Simulation summary

- rhombohedral N8Sc3Ti5 (R-3m): r²SCAN total magnetic moment per formula unit 0.00 μ_B
- quaternary Heusler MnCoNiSn (F-43m): PBEsol total magnetic moment per formula unit 4.96 μ_B
- Pt2RhCo4Ni (P4/mmm): HSE06 (remark: another spin order may be lower) net magnetic moment 11.16 μB/formula unit
- monoclinic AuCrSe4 (P2/m): PBEsol total magnetic moment per formula unit 0.00 μ_B
- monoclinic Cr3O16Sb5 (C2/c): r2SCAN+U total spin moment 0.00 μB/formula unit
- monoclinic Nb2O8TiZn (Cm): r²SCAN total magnetic moment 0.00 μB/formula unit
- tetragonal CoF6K2Mn (P4/mmm): HSE06 (remark: not the ground state) magnetic moment 8.0 μB per formula unit
- tetragonal As4CaNi4 (P4/mmm): r2SCAN+rVV10 net magnetic moment 0.00 μB per formula unit